Within r2SCAN+rVV10, a-Ta0.78Nb0.12Hf0.1O2.45 (remark: a learned potential made the glass) is found to have a glass-limit thermal conductivity at 300 K from Cahill's formula of 0.75 W m⁻¹ K⁻¹, a glass-limit thermal conductivity from Cahill's formula for T ≫ Θ_D of 0.80 W m⁻¹ K⁻¹, a P-wave velocity V_P of 4.01 km/s and a S-wave velocity of 2.20 km/s.

amorphous Sn52Ga29Mg19 oxide was studied in r2SCAN+rVV10 (remark: a learned potential made the glass), where its glass-limit thermal conductivity at 300 K from Cahill's formula equals 1.0 W m⁻¹ K⁻¹, its glass-limit thermal conductivity from Cahill's formula for T ≫ Θ_D equals 1.2 W m⁻¹ K⁻¹, its P-wave velocity V_P equals 5.41 km/s and its S-wave velocity equals 2.84 km/s.